According to r2SCAN+rVV10, Ca(NH₃)(H₅BN)₂ (P2₁/c, no. 14) has an average Bader charge of Ca of 1.59 e, an average Bader charge of B of 1.93 e, an average Bader charge of N of -1.41 e and an average Bader charge of H of -0.09 e.
According to r2SCAN, BaNi₂Ge (R-3m, no. 166) has a formation energy of -0.4 eV atom⁻¹.
At the r2SCAN level, the neutral W vacancy (V(W)) in W₃Mo (Fm-3m, no. 225) (8c site (0.25, 0.25, 0.25), under W-rich conditions) shows a ΔEf without atomic relaxation of 3.50 eV and a change in net magnetisation of 0.0 μ_B.
According to HSE06, CsBi₄Te₆ (C2/m, no. 12) (+2% biaxial strain parallel to (100)) has an electron effective mass m* of 0.37 m₀.
According to r2SCAN with HSE06 band edges, F on O's site in HoAsO4 (I41/amd) has an E_ZPL (hole capture, initial charge -1) of 3.45 eV, an E_rel (h⁺ capture at q = -1) of 1.41 eV, a mean energy of the phonons coupled to hole capture by a centre of charge -1 of 54 meV, a lower bound on the HR factor for hole capture at charge -1 of 25.9, a classical hole capture barrier (q = -1) of 0.74 eV and a PL peak position for radiative hole capture by the -1 charge state of 2.04 eV.
At the r2SCAN level, BaSr₂Zn₄ (Immm, no. 71) shows a principal component of the electric field gradient at the barium site of -6.18 ×10²¹ V/m², a Ba-site field-gradient asymmetry parameter of 0.31, an absolute value of the nuclear quadrupole coupling constant of barium of 35.2 MHz, a highest pure quadrupole resonance frequency of barium of 17.9 MHz, a principal component of the electric field gradient at the strontium site of -1.62 ×10²¹ V/m² and a Sr-site field-gradient asymmetry parameter of 0.07.
According to HSE06, Ga₂AlNAs₂ (I-4m2, no. 119) has a formation energy of -0.3 eV atom⁻¹.
At the r2SCAN level, Ba₅Ru₂O₉(O₂) (C2/c, no. 15) shows an rms displacement of Ba along the a axis at 298 K of 0.095 angstrom, a r.m.s. amplitude of vibration of barium parallel to the b axis at 298 K of 0.097 angstrom, an rms thermal displacement of Ba atoms parallel to c at 298 K of 0.087 angstrom, an rms displacement of Ru along the a axis at 298 K of 0.068 angstrom, a r.m.s. amplitude of vibration of ruthenium parallel to the b axis at 298 K of 0.069 angstrom and an rms thermal displacement of Ru atoms parallel to c at 298 K of 0.067 angstrom.